{"formula": "hexagonal CaCo₂Ag₃", "sg": "P6/mmm, #191", "xc": "GGA-PBE", "unit-cell volume (18 atoms) [Å³]": 331.0}
{"formula": "La3Y", "sg": "I4/mmm", "xc": "r²SCAN", "unit-cell volume (Z = 2) [Å³]": 290.2}
{"formula": "hexagonal RbZnP", "sg": "P-6m2, #187", "xc": "r²SCAN", "unit-cell volume (Z = 1) [Å³]": 78.27}
{"formula": "KCo2Ga9", "sg": "P6/mmm", "xc": "optB88-vdW", "unit-cell volume [Å³]": 213.0, "number of formula units Z": 1, "volume per atom [Å³]": 17.75}
{"formula": "C6H10Cl4N4Pd", "sg": "P-1", "xc": "PET-OMat-S+D3(BJ) (machine-learned potential)", "unit-cell volume (Z = 1) [Å³]": 310.4, "volume per atom [Å³]": 12.42}
{"formula": "tetragonal Pb₂ZrO₄", "sg": "I4/mmm, #139", "xc": "LAK", "unit-cell volume [Å³]": 227.9, "number of atoms in the cell": 14}
{"formula": "cubic PtGeAs", "sg": "F-43m, #216", "xc": "r²SCAN", "unit-cell volume [Å³]": 223.5, "number of formula units Z": 4}
{"formula": "trigonal Ac₂PH₂Br", "sg": "P-3m1, #164", "xc": "TM", "unit-cell volume [Å³]": 131.0, "number of atoms in the cell": 6, "volume per atom [Å³]": 21.83}
{"formula": "orthorhombic Rb₂PdTe₂", "sg": "Immm, #71", "xc": "PET-OMAD-S (machine-learned potential)", "unit-cell volume [Å³]": 342.8, "number of formula units Z": 2, "volume per atom [Å³]": 34.28}
{"formula": "cubic Zr₄Pt₇Ge₆", "sg": "Im-3m, #229", "xc": "GGA-PBEsol", "unit-cell volume (34 atoms) [Å³]": 563.0}
{"formula": "orthorhombic La₃Mn₄Sn₄", "sg": "Immm, #71", "xc": "r²SCAN", "remark": "not the ground state", "unit-cell volume (22 atoms) [Å³]": 552.1}
{"formula": "Pr4CoCd", "sg": "F-43m", "xc": "GGA-PBE", "unit-cell volume [Å³]": 2742, "number of formula units Z": 16}
{"formula": "orthorhombic CsAuTe", "sg": "Pmma, #51", "xc": "r2SCAN+rVV10", "unit-cell volume [Å³]": 233.3, "number of formula units Z": 2, "volume per atom [Å³]": 38.89}
{"formula": "orthorhombic VOH₃", "sg": "Aem2, #39", "xc": "rev-vdW-DF2", "unit-cell volume [Å³]": 219.8, "number of formula units Z": 4}
{"formula": "TiTa", "sg": "Cmmm", "xc": "r²SCAN", "unit-cell volume (20 atoms) [Å³]": 352.2, "volume per atom [Å³]": 17.61}
{"formula": "trigonal BaSr", "sg": "P-3m1, #164", "xc": "GGA-PBEsol", "unit-cell volume [Å³]": 219.7, "number of formula units Z": 2}
{"formula": "tetragonal ScSb₂", "sg": "I4/mcm, #140", "xc": "r²SCAN", "unit-cell volume [Å³]": 300.4, "number of atoms in the cell": 12, "volume per atom [Å³]": 25.03}
{"formula": "tetragonal SrFe₂P₂", "sg": "I4/mmm, #139", "xc": "r²SCAN", "unit-cell volume (Z = 2) [Å³]": 163.5, "volume per atom [Å³]": 16.35}
{"formula": "monoclinic Pd₄Au₃", "sg": "C2/m, #12", "xc": "r²SCAN", "unit-cell volume [Å³]": 224.7, "number of atoms in the cell": 14, "volume per atom [Å³]": 16.05}
{"formula": "hexagonal PtCo₂Cu₃", "sg": "P-6m2, #187", "xc": "MACE-MPA-0 (machine-learned potential)", "unit-cell volume [Å³]": 74.99, "number of atoms in the cell": 6}
{"formula": "trigonal RbClO₄", "sg": "P-3m1, #164", "xc": "r2SCAN+rVV10", "unit-cell volume (12 atoms) [Å³]": 238.7}
{"formula": "rhombohedral SrCAs₂", "sg": "R-3m, #166", "xc": "GGA-PBEsol", "unit-cell volume (hexagonal axes) [Å³]": 397.1, "number of atoms in the cell": 12}
{"formula": "Cd2Ag3", "sg": "Immm", "xc": "TM", "unit-cell volume [Å³]": 178.9, "number of atoms in the cell": 10}
{"formula": "trigonal TaSi₅C₆", "sg": "P3m1, #156", "xc": "GFN1-xTB (tight binding)", "unit-cell volume [Å³]": 140.5, "number of formula units Z": 1, "volume per atom [Å³]": 11.71}